Calculated properties

HSE06@PBE run on ordered Hf0.5Zr0.5O2 (space group #115) finished: calculated smallest direct gap = 6.405 eV
HSE06@PBE run on ordered Cd0.5Zn0.5S (space group #115), -1.2% biaxial strain parallel to (001) finished: calculated smallest direct gap = 2.520 eV